First-principles data

Cl6 In1 Li1 Mn1 (P42nm, #102)
functional: r²SCAN+U
total spin moment: 0.00 μB per formula unit

ZrPtBi (F-43m)
functional: r²SCAN
total spin moment: 0.00 μB per formula unit

Bi30 Pb1 S8 Se40 Tc1 (P1, #1)
functional: r²SCAN+rVV10
remark: the magnetic order is undecided
total spin moment: 3.00 μB per formula unit

Ni2 O9 Sm2 Sr2 Tl1 (Fmm2, #42)
functional: r²SCAN
remark: 4f moments left out
total spin moment: 0.00 μB per formula unit